{"compound": "SbAs₃Se₆", "space_group": "P2₁/m", "system": "+1.6% uniaxial deformation along [100]", "method": "HLE17", "calculated band gap [eV]": 0.8}